trigonal BaO₆TeTi (space group P312, #149), conduction electrons
functional: r2SCAN+SOC
600 K Seebeck coefficient when doped to 1e+18 carriers per cubic centimeter: -612 μV K⁻¹
600 K Seebeck coefficient when doped to 1e+19 carriers per cubic centimeter: -414 μV K⁻¹
600 K Seebeck coefficient when doped to 1e+20 carriers per cubic centimeter: -225 μV K⁻¹
600 K Seebeck coefficient when doped to 1e+21 carriers per cubic centimeter: -71 μV K⁻¹

SrZnIn (space group P-6m2)
functional: r2SCAN meta-GGA
volume-specific absorption cross-section σ_abs/V of a small sphere in H₂O (400–700 nm): 29 μm²/μm³
volume-specific absorption cross-section σ_abs/V of a small sphere in H₂O (700–1350 nm): 4.7 μm²/μm³